First-principles data

Task: estimate the rev-vdW-DF2 result for a two-dimensional (2D) nanosheet of BiSbSeTe2 (space group Pm) (2 layers) (remark: doubtful).
Answer: surface electron affinity 4.69 eV

Q: What does r2SCAN+U give for Ca3Mn2O7 (space group I4/mmm)?
A: The density is 4.29 g/cm³ and the energy above competing phases is 24 meV/atom.

Q: What does GGA-PBEsol give for La4NiN4 (space group I4/mmm)?
A: The volume is 17.2 Å³/atom.

Task: estimate the HSE result for Na2BiSbS4 (space group P2/m).
Answer: calculated least direct gap 1.92 eV